First-principles data

Formula; Space group; Theory; Hole self-trapping energy [eV]; Depth of the self-trapped hole's level [eV]
LiInO2; R-3m; r2SCAN meta-GGA; 0.52; 1.54
RbTlMg2F6; Fm-3m; r2SCAN meta-GGA; 0.97; 2.41
Cs3MgBrCl4; I4/mcm; r2SCAN+rVV10; 0.68; 1.60